We ran SevenNet-0 (machine-learned potential) on LiCa$_{2}$O$_{2}$Br [R$\bar{3}$m] and found that its lowest optical phonon at the zone centre (negative if imaginary) is 65.86 cm⁻¹.

We ran r2SCAN+rVV10 shifted to the HSE06 gap on K2SnAs2 [Ibam] and found that its refractive index at long wavelengths is 2.56, its electronic permittivity is 6.54, its refractive index at 589 nm is 3.11, its birefringence at long wavelengths is 0.357, its birefringence at 589 nm is 0.340 and its onset of direct absorption at 1 per μm is 2.08 eV.